Simulation summary

crystal & space group & method & remark & result \\
\hline
CsSbN2 & Fd-3m & r²SCAN & doubtful: two programs disagree under PBEsol & RI at 589 nm 2.513; optical constant k at λ = 589 nm 0.349 \\
scheelite-type LiBiF4 & - & r²SCAN shifted to the HSE06 gap+SOC & - & n⊥c (λ = 589 nm) 1.74; refractive index n in the crystallographic c direction at λ = 589 nm 1.76 \\
terbium yttrium sulfide Tb3YS6 & R-3 & r²SCAN+rVV10 shifted to the HSE06 gap & - & n⊥c (λ = 589 nm) 2.46; refractive index n in the crystallographic c direction at λ = 589 nm 2.43 \\
Ag3AlSe3 & P21/c & r²SCAN+rVV10 shifted to the HSE06 gap & - & n (λ = 589 nm, E at 57° to a) 2.98; n (E ∥ b, λ = 589 nm) 3.20; principal index of refraction at λ = 589 nm with vibration direction 12° from c 3.20 \\
Rb3Tb3TeS8 & R-3m & r²SCAN+rVV10 shifted to the HSE06 gap & - & n⊥c (λ = 589 nm) 2.84; refractive index n in the crystallographic c direction at λ = 589 nm 2.41 \\
C14H12N2O4 & P-1 & r²SCAN+rVV10 shifted to the HSE06 gap & - & n (λ = 589 nm, E at 29° to a) 1.52; index of refraction at 589 nm for light polarized almost perpendicular to the ac-plane 1.98; principal index of refraction at λ = 589 nm with vibration direction 33° from c 2.11 \\
bismuth gallium iridium sulfide BiGaIr2S6 & P2_1/m & r²SCAN shifted to the HSE06 gap+SOC & - & principal index of refraction at λ = 589 nm with vibration direction 21° from c 3.68; n (λ = 589 nm, E at 47° to a) 3.85; n (E ∥ b, λ = 589 nm) 4.04 \\
AgPaVS4 & Imma & r²SCAN shifted to the HSE06 gap & - & refractive index na at 589 nm 3.15; n (E ∥ b, λ = 589 nm) 3.25; refractive index n in the crystallographic c direction at λ = 589 nm 3.56 \\
C34H18O20Sr5 & P-1 & r²SCAN+rVV10 shifted to the HSE06 gap & - & refractive index for 589 nm light polarised at an angle of 22° to the b-axis 1.67; n (λ = 589 nm, E at 37° to a) 1.80; refractive index at 589 nm approximately along c* 1.89 \\
MgAm2(BO3)2 & C2/m & r²SCAN shifted to the HSE06 gap & - & principal index of refraction at λ = 589 nm with vibration direction 8° from c 2.37; n (E ∥ b, λ = 589 nm) 2.47; refractive index at 589 nm nearly normal to the bc plane 2.75 \\
Rb3Mg2PuCl9 & P-3m1 & r²SCAN+rVV10 shifted to the HSE06 gap & - & n⊥c (λ = 589 nm) 1.94; refractive index n in the crystallographic c direction at λ = 589 nm 1.87 \\
RbGeH3 & P2_1/m & r²SCAN shifted to the HSE06 gap & - & principal index of refraction at λ = 589 nm with vibration direction 38° from c 1.94; n (E ∥ b, λ = 589 nm) 1.96; n (λ = 589 nm, E at 18° to a) 1.98 \\
barium lanthanum tungsten oxide Ba2LaWO6 & C2/m & r²SCAN+U shifted to the HSE06 gap & - & n (λ = 589 nm, E at 22° to a) 2.24; refractive index for 589 nm light polarised at an angle of 44° to the b-axis 2.32; principal index of refraction at λ = 589 nm with vibration direction 46° from c 2.34 \\
strontium tin vanadium oxide Sr3Sn2VO9 & C2/m & r²SCAN+U shifted to the HSE06 gap & - & refractive index for 589 nm light polarised at an angle of 8° to the b-axis 1.98; principal index of refraction at λ = 589 nm with vibration direction 39° from c 1.98; n (λ = 589 nm, E at 39° to a) 2.08 \\
lithium tin nitride Li2SnN2 & P-3m1 & r²SCAN shifted to the HSE06 gap & - & n⊥c (λ = 589 nm) 2.46; refractive index n in the crystallographic c direction at λ = 589 nm 2.35 \\
ErP5O14 & C2/c & r²SCAN shifted to the HSE06 gap & - & refractive index n at 589 nm for polarisation normal to (100) 1.59; n (E ∥ b, λ = 589 nm) 1.61; refractive index n in the crystallographic c direction at λ = 589 nm 1.62 \\
C5H6BrClN4 & C2/c & r²SCAN+rVV10 shifted to the HSE06 gap & - & n (E ∥ b, λ = 589 nm) 1.72; principal index of refraction at λ = 589 nm with vibration direction 19° from c 1.94; n (λ = 589 nm, E at 34° to a) 1.99 \\
lead europium iodide Pb2EuI6 & R-3m & r²SCAN+rVV10 shifted to the HSE06 gap & - & n⊥c (λ = 589 nm) 2.26; refractive index n in the crystallographic c direction at λ = 589 nm 2.19 \\
cesium potassium lead chloride CsKPbCl4 & I4mm & r²SCAN shifted to the HSE06 gap+SOC & - & n⊥c (λ = 589 nm) 1.94; refractive index n in the crystallographic c direction at λ = 589 nm 1.82 \\
HoMoO4F & P2_1/c & r²SCAN shifted to the HSE06 gap & - & principal index of refraction at λ = 589 nm with vibration direction 27° from c 1.96; n (λ = 589 nm, E at 50° to a) 2.01; n (E ∥ b, λ = 589 nm) 2.03 \\
titanium telluride TiTe5 & Cm & r²SCAN shifted to the HSE06 gap+SOC & - & n (λ = 589 nm, E at 3° to a) 3.72; n (E ∥ b, λ = 589 nm) 3.49; refractive index at 589 nm approximately along c* 3.79 \\
RbLiPu2S4 & Cmcm & r²SCAN shifted to the HSE06 gap & - & refractive index na at 589 nm 2.58; n (E ∥ b, λ = 589 nm) 2.37; refractive index n in the crystallographic c direction at λ = 589 nm 2.47 \\
La5CuTi2O7S5 & Pnma & r²SCAN shifted to the HSE06 gap & - & refractive index na at 589 nm 2.49; n (E ∥ b, λ = 589 nm) 2.57; refractive index n in the crystallographic c direction at λ = 589 nm 2.66 \\
thallium indium titanium bromide Tl2InTiBr6 & P-1 & r²SCAN+U+rVV10 shifted to the HSE06 gap & - & refractive index for 589 nm light polarised at an angle of 22° to the b-axis 2.33; principal index of refraction at λ = 589 nm with vibration direction 51° from c 2.40; n (λ = 589 nm, E at 53° to a) 2.41 \\